Q: What does r2SCAN meta-GGA give for the neutral O vacancy in rutile SnO₂ [P4₂/mnm, #136] (O-rich)?
A: The formation energy before relaxation is 4.61 eV and the net moment change is 0.0 Bohr magnetons.

Q: What does r2SCAN meta-GGA give for Cu₃Ni₄V [I4/mmm, #139]?
A: The bare Drude plasma energy is 3.46 eV, the energy of the lowest plasmon mode is 11.39 eV, the plasmonic quality factor −ε_1/ε_2 at 633 nm is 0.53, the fraction of incident sunlight absorbed by an opaque specimen is 31 %, the luminous transmittance of a 10 nm thick film is 14 % and the hyperbolic bandwidth is 0.00 eV.

Task: estimate the r2SCAN meta-GGA result for GaMgSrGe₂ [I-4m2, #119].
Answer: bulk elastic modulus 53 GPa

Task: estimate the r2SCAN meta-GGA result for Sc2BS [R-3m].
Answer: formation energy -1.2 eV atom⁻¹

Task: estimate the optPBE-vdW result for ZnNi₄ [I4/m, #87].
Answer: computed energy band gap 0.0 eV

Q: What does r2SCAN meta-GGA give for PbYH [P-6m2, #187]?
A: The electronic DOS at the Fermi energy is 0.22 per eV per atom.

Task: estimate the r²SCAN+rVV10 with HSE06 band edges result for Nb on W's site in 2H-WSe2 [P63/mmc] (in the growth that favours it most).
Answer: midgap formation energy -0.35 eV

Task: estimate the r2SCAN meta-GGA result for Pd₃Te₂ [R32, #155].
Answer: electron–phonon coupling constant λ 0.20, share of the total EPC constant due to the three lowest-frequency phonon branches 31 %, superconducting transition temperature 0.00 K, T_c^aniso 0.00 K, electronic heat capacity coefficient renormalised by electron-phonon coupling 4.7 mJ/(K² mol of formula units) and density of states at the Fermi level for both spins 0.33 per eV per atom

Q: What does DFT (PBEsol) give for NbV3Ni8 [Immm] (+1% biaxial strain in the (001) plane) (remark: without LO-TO splitting)?
A: The highest phonon wavenumber at q = 0 (without LO–TO splitting) is 285 cm-1.

Task: estimate the r2SCAN meta-GGA result for Al₂Pd₅Sc [I4/mmm, #139].
Answer: formation energy -0.9 eV atom⁻¹

Q: What does r2SCAN meta-GGA give for Pt₁₄PdGe [Cmmm, #65]?
A: The electronic density of states N(E_F) with SO coupling is 1.00 per eV per atom.

Q: What does PET-MAD-S 1.6 (machine-learned potential) give for Ga3BP4 [R3m]?
A: The formation energy is -0.3 eV atom⁻¹.

Q: What does r²SCAN + spin-orbit coupling give for electrons in the conduction band of orthorhombic Ag₂SO₄ [Fddd, #70]?
A: The Seebeck coefficient at 300 K and a carrier concentration of 1e+18 cm⁻³ is -398 uV/K, the Seebeck coefficient at 300 K and a carrier concentration of 1e+19 cm⁻³ is -208 uV/K and the Seebeck coefficient at 300 K and a carrier concentration of 1e+20 cm⁻³ is -66 uV/K.

Q: What does r2SCAN meta-GGA give for Pb substituting for Zn in zinc-blende ZnSe [F-43m] (3.7% Pb)?
A: The cell parameter a is 5.710 Å, the mean distance between the dopant and its 4 nearest neighbours is 2.837 Å and the relative change in volume per atom is 2.355 %.

Task: estimate the r2SCAN meta-GGA result for Sc3Hf5N8 [R-3m].
Answer: principal EFG component V_zz at the Sc site 0.02 ×10²¹ V/m²

Q: What does r2SCAN meta-GGA give for Al₉Ni₂Ca [P6/mmm, #191]?
A: The bare Drude plasma energy is 4.37 eV, the lowest of the three principal unscreened plasma energies is 4.01 eV, the energy of the lowest plasmon mode is 15.20 eV, the fraction of incident sunlight absorbed by an opaque specimen is 36 %, the luminous transmittance of a 10 nm thick film is 10 % and the hyperbolic bandwidth is 0.00 eV.

Task: estimate the PET-OMAD-S (machine-learned potential) result for Ni₄Mo [I4/m, #87] (+2% biaxial strain in the (110) plane, other dimensions held).
Answer: strain energy 14.08 meV atom⁻¹ and average in-plane stress (tensile positive) 9.514 GPa

Q: What does r2SCAN meta-GGA give for SnMg₂GeP₄ [I-4, #82]?
A: The valence-band Fröhlich constant is 0.336, the binding energy of the hole polaron is 16 meV and the average energy of the polar longitudinal-optic modes is 46 meV.

Q: What does SevenNet-0+D3(BJ) (machine-learned potential) give for ThOHI [R-3m, #166]?
A: The minimum optical phonon frequency ω_min at the Γ point (imaginary modes negative) is 41.37 cm-1.

Q: What does r2SCAN meta-GGA give for In₂Ti₃HfC₂ [P3m1, #156]?
A: The formation energy is -0.8 eV atom⁻¹.

Task: estimate the r2SCAN meta-GGA result for ordered AgGa₂.₅Al₂.₅ [C2/m, #12].
Answer: interband contribution to ε_2 at 0.5 eV 221, interband contribution to ε_2 at 0.75 eV 152, interband contribution to ε_2 at 1 eV 105, interband contribution to ε_2 at 1.25 eV 80, interband contribution to ε_2 at 1.5 eV 57 and interband contribution to ε_2 at 2 eV 27

Q: What does r²SCAN+rVV10 give for I-42d SiO2(001) on Fm-3m PbS(100)?
A: The d_min (film–substrate) is 2.09 Å.

Task: estimate the r2SCAN meta-GGA result for a (10-10)-oriented surface of ordered Mg₀.₅Zn₀.₅S [P3m1, #156] (terminated by ZnS over MgS, from the bulk band edges).
Answer: E_vac − E_VBM 7.0 eV

Q: What does r²SCAN+rVV10 shifted to the HSE06 gap give for C₁₄H₆CaCuN₂O₈ [P2₁/c, #14]?
A: The principal index of refraction at λ = 589 nm with vibration direction 49° from c is 1.51, the index of refraction along b at a wavelength of 589 nm is 1.95 and the refractive index at 589 nm for light polarized at 34° to a is 1.98.

Task: estimate the r²SCAN+U result for NiPtSnO6 [P42nm].
Answer: net spin moment 0.0 Bohr magnetons per atom

Task: estimate the r²SCAN+rVV10 result for Ge₅Te₆Cl₈ [P-3, #147].
Answer: minimum plasma energy over polarizations 0.01 eV, ratio of the second-largest to the largest principal plasma energy 1, solar-weighted absorptance of a planar surface 65 %, daylight transmittance at a film thickness of 200 nm 1 %, plasmonic quality factor −ε_1/ε_2 at 555 nm 0.00 and reflectance at 555 nm 27 %

Task: estimate the r2SCAN meta-GGA result for Sc3RuAl2 [P4/mmm].
Answer: interband contribution to ε_2 at 3 eV 18 and interband contribution to ε_2 at 5 eV 7.9

Q: What does vdW-DF-cx give for Ba2Zn [I4/mmm]?
A: The theoretical density is 4.68 g cm⁻³, the energy relative to competing phases is -12 meV atom⁻¹ and the electronic DOS g(E_F) is 1.14 per eV per atom.

Q: What does r2SCAN meta-GGA give for SrBa₃Si₂O₈ [P-3m1, #164]?
A: The volume per atom is 16 Å³/atom.

Q: What does r2SCAN meta-GGA give for AlPdNb [Cmcm, #63]?
A: The average Bader charge of Nb is 0.45 e, the average Bader charge of Pd is -1.71 e and the average Bader charge of Al is 1.26 e.

Q: What does r2SCAN meta-GGA give for RhMg₂Ca₈ [C2/m, #12]?
A: The absorption cross section per unit volume of a small sphere in water from 400 to 700 nm is 53 μm²/μm³ and the absorption cross section per unit volume of a small sphere in water from 700 to 1350 nm is 6.2 μm²/μm³.

Q: What does DFT-LDA give for half-Heusler BiCoHf [F-43m, #216]?
A: The minimum optical phonon frequency ω_min at the Γ point (imaginary modes negative) is 155.6 cm-1.